We ran PET-OMAD-S (machine-learned potential) on ScTiZn (P4/nmm, No. 129) and found that its lowest zone-center optical phonon frequency (negative if imaginary) is 105.5 cm⁻¹.
We ran PET-OMat-S (machine-learned potential) on ε-Ti2N (P42/mnm, No. 136) (+0.75% strain applied along the [110] axis) and found that its lowest zone-center optical phonon frequency (negative if imaginary) is -238.4 cm⁻¹.
We ran PET-OMat-S (machine-learned potential) on CrO2 (Fm-3m) (on the lattice of WO2) and found that its lowest zone-center optical phonon frequency (negative if imaginary) is 275.5 cm⁻¹.
When Co3CuAl2 (P4mm, No. 99) is calculated with r2SCAN (remark: doubtful), the lowest zone-center optical phonon frequency (negative if imaginary) is 140.3 cm⁻¹.